## yttrium monosilicide (YSi) (#11)
r²SCAN results
conventional cell volume: 86.85 Å³
number of atoms in the cell: 4

## BiMg2FeO6 (#146)
r2SCAN+rVV10 results
conventional cell volume (hexagonal axes, 30 atoms): 330.3 Å³

## MnPdPt2 (#123)
r²SCAN results
conventional cell volume (Z = 1): 59.56 Å³

## KBaB5O9 (#14)
HSE06+D3 results
conventional cell volume (64 atoms): 774.4 Å³